First-principles data

Ca2MgIn8 in P4/mmm | r²SCAN | real part ε1 of the complex permittivity for 633 nm light -24 | Im(ε) at 633 nm 16
RhIr3 in I4/mmm | r²SCAN | real part ε1 of the complex permittivity for 633 nm light -26 | Im(ε) at 633 nm 37
Ni3PtAl4 in R3 | r²SCAN | real part ε1 of the complex permittivity for 633 nm light 5.6 | Im(ε) at 633 nm 15
Hf6PdIn2 in P-62m | r²SCAN | real part ε1 of the complex permittivity for 633 nm light 3.2 | Im(ε) at 633 nm 20
Zr3P in Pnma | r²SCAN | real part ε1 of the complex permittivity for 633 nm light 1.6 | Im(ε) at 633 nm 24
Hf3Zr3AlSb2 in P-62m | r²SCAN | real part ε1 of the complex permittivity for 633 nm light -0.41 | Im(ε) at 633 nm 23
Pb6Se5 in C2/m | r²SCAN+rVV10 | real part ε1 of the complex permittivity for 633 nm light 17 | Im(ε) at 633 nm 15
CrRhIr in I4mm | r²SCAN | real part ε1 of the complex permittivity for 633 nm light -13 | Im(ε) at 633 nm 39